Calculated properties

TiMo4Ru (C2/m, monoclinic) | PET-OMat-S (machine-learned potential) | unit cell volume: 185.8 Å³ | number of atoms in the cell: 12
Ti (titanium) (Im-3m, cubic) | r²SCAN | unit cell volume: 34.41 Å³ | number of atoms in the cell: 2
CuAu-I ordered In0.5Ga0.5As | LDA | unit cell volume: 98.61 Å³ | number of atoms in the cell: 4
B20 manganese monosilicide (P2_13, cubic) | LDA | unit cell volume: 86.88 Å³ | number of formula units Z: 4 | volume per atom: 10.86 Å³
FrH2Cl3 (C2/c, monoclinic) | r2SCAN+rVV10 | unit cell volume (Z = 4): 584.6 Å³ | volume per atom: 24.36 Å³
Sc4FeRh3 (Im-3m, cubic) | r²SCAN | unit cell volume: 265.0 Å³ | number of formula units Z: 2
Na2HfCl6 (C2/m) | r2SCAN+rVV10 | unit cell volume (Z = 2): 452.7 Å³
Li4RuO4 (I4/m, tetragonal) | LDA | unit cell volume: 177.6 Å³ | number of atoms in the cell: 18
NaAlSi (P4/nmm) | PBEsol | unit cell volume: 123.4 Å³ | number of atoms in the cell: 6
IrNiSi2 (Pmc2_1, orthorhombic) | rev-vdW-DF2 | unit cell volume: 106.4 Å³ | number of formula units Z: 2 | volume per atom: 13.30 Å³
FePdF5 (C222_1, orthorhombic) | r2SCAN+U | unit cell volume: 358.1 Å³ | number of formula units Z: 4
Ga2InP2As (Imm2) | GFN1-xTB (tight binding) | unit cell volume (Z = 2): 283.6 Å³ | volume per atom: 23.63 Å³
CoIrGaAl (F-43m, cubic) | r²SCAN | unit cell volume (16 atoms): 205.1 Å³
chalcopyrite zinc tin arsenide | PET-OMat-S (machine-learned potential) | unit cell volume: 421.4 Å³ | number of atoms in the cell: 16
TaBiO4 (Cmcm, orthorhombic) | rSCAN | unit cell volume: 337.3 Å³ | number of atoms in the cell: 24
TiTa2P (Cmcm) | r²SCAN | unit cell volume: 259.2 Å³ | number of atoms in the cell: 16
LiCu2VO4 (Pc, monoclinic) | r²SCAN | unit cell volume: 177.0 Å³ | number of atoms in the cell: 16
Ge5S2Se2Te (R3m) | PBEsol | unit cell volume (hexagonal axes): 649.3 Å³ | number of formula units Z: 3
L12 Fe3Pt (Pm-3m) | PBEsol | unit cell volume (4 atoms): 49.55 Å³
CuInS2 (copper indium sulfide) (P3m1, trigonal) | PBEsol | unit cell volume (Z = 1): 75.60 Å³ | volume per atom: 18.90 Å³
Pb3W2O9 (R-3c, rhombohedral) | LDA | unit cell volume (hexagonal axes, Z = 6): 1118 Å³
SrCuSF (P4/nmm, tetragonal) | r²SCAN | unit cell volume (8 atoms): 134.0 Å³ | volume per atom: 16.75 Å³
Al2TaAsO8 (Cmmm, orthorhombic) | PBEsol | unit cell volume (Z = 2): 232.4 Å³
Sr2HFCl2 (P-4m2) | r²SCAN | unit cell volume (6 atoms): 118.0 Å³